TiFe5 (F-43m) | DFT (r2SCAN) | unit cell volume: 305.8 Å³ | number of formula units Z: 4
Ga₃BP₄ (No. 160) | BEEF-vdW | unit cell volume (hexagonal axes): 448.0 Å³ | number of formula units Z: 3 | volume per atom: 18.67 Å³
diiron arsenide (Fe₂As) (No. 129) | BLYP | unit cell volume (6 atoms): 87.06 Å³
K₃RbCl₄F₄ (No. 38) | hybrid DFT (HSE06) | cell volume: 567.4 Å³ | number of atoms in the cell: 24
Sr₂ZnAl₃ (No. 25) | DFT (r2SCAN) | conventional cell volume: 158.0 Å³ | number of formula units Z: 1
Sn₅Si₃ (No. 215) | GFN1-xTB (tight binding) | unit cell volume: 231.4 Å³ | number of formula units Z: 1
Zr₂Ni₃Si₅ (No. 72) | DFT (r2SCAN) | cell volume: 551.2 Å³ | number of atoms in the cell: 40 | volume per atom: 13.78 Å³
LaYSn2Sb2O12 (P31m) | PET-MAD-S 1.6 (machine-learned potential) | volume of the unit cell (Z = 1): 249.8 Å³
Ag₄SnSiS₆ (No. 8) | PET-MAD-S 1.6 (machine-learned potential) | volume of the conventional unit cell: 547.8 Å³ | number of formula units Z: 2 | volume per atom: 22.82 Å³
W₂Sn₂S₇Se (No. 6) | r2SCAN+D3(BJ) | volume of the conventional unit cell: 254.3 Å³ | number of formula units Z: 1 | volume per atom: 21.19 Å³
Ba₂CrSbSO₅ (No. 107) | DFT (r2SCAN) | volume of the conventional unit cell (Z = 2): 295.8 Å³
wurtzite aluminum nitride | DFT (PBEsol) | volume of the unit cell: 41.92 Å³ | number of formula units Z: 2 | volume per atom: 10.48 Å³